Computed values

- TiNbCu2 (Pmmm): r²SCAN lowest zone-center optical phonon frequency (negative if imaginary) 128.1 1/cm